Simulation summary

Pb$_4$STe$_3$ [C2/m]; GFN1-xTB (tight binding); conventional cell volume: 450.5 Å³; number of formula units Z: 2
Pd-Cu compound Pd$_6$Cu [R$\bar{3}$]; EAM (force field); unit cell volume (hexagonal axes, 21 atoms): 302.0 Å³; volume per atom: 14.38 Å³
Sc$_4$TeS$_2$ [Cmcm]; PBEsol; unit cell volume (Z = 4): 552.2 Å³
cesium cadmium iridium chloride (CsCdIrCl$_6$) [P312]; HSEsol; volume of the conventional unit cell (Z = 1): 278.9 Å³
W-Re compound W$_3$Re [P4/mmm]; rSCAN; unit cell volume: 61.80 Å³; number of atoms in the cell: 4
bromine azide (N$_3$Br) [Pmc2$_1$]; r2SCAN+D4; unit cell volume: 202.6 Å³; number of atoms in the cell: 8
rubidium sodium zinc arsenide (RbNa$_2$Zn$_3$As$_3$) [P6$_3$/mcm]; r2SCAN; unit cell volume: 441.0 Å³; number of atoms in the cell: 18
Ta2TiN3 [Amm2]; optB86b-vdW; unit-cell volume: 125.8 Å³; number of atoms in the cell: 12